We ran r²SCAN on monoclinic Zr2Bi5O12(20-1) [#12] (a half-occupied layer of Bi termination above Bi and 2 O) and found that its tensile surface stress τ averaged over in-plane directions is 1.0 N/m.